First-principles data

Q: What does DFT (PBEsol) give for Al₂NP (P3m1)?
A: The cell volume (Z = 1) is 59.76 Å³.